Calculated properties

r2SCAN predicts that NaTlIrF6 (P-31c) has a nearest neighbours (Ir–F) of 1.95 Å, a nearest neighbours (Na–F) of 2.31 Å and a nearest neighbours (Tl–F) of 2.77 Å.
r2SCAN predicts that Ni3Zn2Al (P4/mmm) has a nearest neighbours (Ni–Al) of 2.45 Å and a nearest neighbours (Ni–Zn) of 2.48 Å.
r²SCAN+rVV10 predicts that CaMo₆Te₆ (P6̄) has a nearest neighbours (Mo–Mo) of 2.62 Å, a nearest neighbours (Mo–Te) of 2.81 Å and a nearest neighbours (Ca–Te) of 3.30 Å.
r2SCAN predicts that Rb₂Al₂O(OH)₆ (Aea2) has a nearest neighbours (O–H) of 0.97 Å, a nearest neighbours (Al–O) of 1.72 Å and a nearest neighbours (Rb–O) of 2.88 Å.